CrNiTe4 [P2/m, no. 10] / r2SCAN+rVV10 / E above hull 23 meV/atom / atomisation energy per atom 3.40 eV atom⁻¹ / N(E_F) 0.34 per eV per atom / γ_band 4.74 mJ/(mol K²) / density 7.00 g/cm^3 / formation energy E_f calculated with spin–orbit coupling (SOC) -0.294 eV atom⁻¹
PdYSb2 [P4/nmm, no. 129] / r2SCAN / E above hull 73 meV/atom / atomisation energy per atom 4.20 eV atom⁻¹ / N(E_F) 0.54 per eV per atom / γ_band 5.08 mJ/(mol K²) / density 7.74 g/cm^3 / formation energy E_f calculated with spin–orbit coupling (SOC) -0.870 eV atom⁻¹
Zr4Sc5N10 [C2/m, no. 12] / r2SCAN / E above hull 45 meV/atom / atomisation energy per atom 6.77 eV atom⁻¹ / N(E_F) 0.12 per eV per atom / γ_band 5.3 mJ/(mol K²) / density 5.25 g/cm^3
Au3In with 5 of 18 Au atoms replaced by Ag / r2SCAN / reaction volume change ΔV/V_0 (elements → compound) -6.55 % / heat of formation (ΔH_form) -0.1534 eV/atom / energy above competing phases -0.0133 eV/atom
RuCo2Al [Fm-3m] / PBEsol+DMFT / electronic specific heat coefficient 113.20 mJ/(mol K²)
Ta3Co3Cu4 [P3m1] / PBEsol+DMFT / electronic specific heat coefficient 82.35 mJ/(mol K²)
TeSe5 [C2, no. 5] / r2SCAN+rVV10 / constant-volume heat capacity at 50 K 69.6 J/(mol K) / constant-volume heat capacity at 100 K 112.8 J/(mol K) / constant-volume heat capacity at 200 K 138.0 J/(mol K) / constant-volume heat capacity at 298 K 144.0 J/(mol K) / constant-volume heat capacity at 600 K 148.2 J/(mol K) / constant-volume heat capacity at 1000 K 149.4 J/(mol K)
TiSi2-type TiGe2 / PBEsol+DMFT / electronic specific heat coefficient 2.871 mJ/(mol K²)